Task: estimate the r²SCAN result for V6Zn in No. 148.
Answer: maximum ρλ over the transport axes 20.2 ×10⁻¹⁶ Ω m²

Task: estimate the r²SCAN+rVV10 result for hexagonal ZnO(0001)A/trigonal SnS2(0001).
Answer: W_sep 0.534 J m-2, d_min (film–substrate) 1.59 Å and dipole-induced potential shift at the interface -0.665 eV

Task: estimate the r²SCAN+U result for CaLaCoNbO6 in Pc (at 300 K).
Answer: percentage ratio of third-order to harmonic forces under classical thermal sampling 15, percentage contribution of four-phonon processes to the scattering of heat-carrying phonons 6 and percentage contribution of tunneling to thermal conductivity 18

Task: estimate the r²SCAN result for U2Co3Al9 in No. 63.
Answer: D(E_F) 0.35 per eV per atom